DFT results

Ziman's formula (on r²SCAN's electron-phonon coupling, with PBEsol's spin-orbit correction) gives MgPt5Si [P4/mmm] a (1/ρ)(dρ/dT) of the phonon-limited resistivity at 300 K in r2SCAN with any SOC correction of 0.353 % per K.